crystal, space group, case, method, result, measured
scheelite scandium vanadate (ScVO4), -, -, r2SCAN, min. optical phonon freq. at Γ (imag. as negative) 180.0 1/cm; average linear thermal expansion coefficient at 300 K 6.653 10⁻⁶/K; average Grüneisen parameter at 300 K 1.191; isobaric heat capacity C_p at T = 300 K 109.50 J/(mol K); absolute entropy at 298.15 K 99.12 J/(mol K), "ScVO4 (zircon, I41/amd): linear thermal expansion coefficient = 4.05 10⁻⁶/K (along a, 293 to 1473 K, high-temperature XRD)"
RhPt2AlGa, "Cmmm, orthorhombic", superlattice period 1 + 1, PBEsol+DMFT, electronic specific heat coefficient C_el/T 2.490 mJ/(mol K²), -
Sc5CoGa4, "P4/mmm, tetragonal", -, PBEsol+DMFT, electronic specific heat coefficient C_el/T 17.46 mJ/(mol K²), -
La3Co4Ge4, "I-43m, cubic", -, r2SCAN, energy above hull (E_hull) 40 meV atom⁻¹; cohesive energy 4.75 eV/atom; Fermi-level density of states 0.43 per eV per atom; bare electronic specific heat coefficient γ 11.1 mJ/(mol K²); theoretical density 7.60 g/cm³, -